Simulation summary

According to r²SCAN+rVV10, Tl₂ReTc₃O₁₆ (I4̄) has a cell volume V (88 atoms) of 1312 Å³.